crystal & space group & method & result \\
\hline
YTaO$_{4}$ & P2$_{1}$/c & r2SCAN meta-GGA & mean ε$_{∞}$ 4.60; mean static relative permittivity ε$_{s}$ 28.7; average polar phonon energy 76 meV; mean phonon frequency 45 meV \\
Ba2Pd4AgGe3 & P-4m2 & r2SCAN meta-GGA & electric field gradient V$_{zz}$ at Ba -2.45 ×10²¹ V/m²; EFG asymmetry (Ba) 0.76; magnitude of the Ba quadrupole coupling constant 14.0 MHz; highest-frequency Ba NQR line 7.62 MHz; electric field gradient V$_{zz}$ at Ag 5.89 ×10²¹ V/m²; EFG asymmetry (Ag) 0.00 \\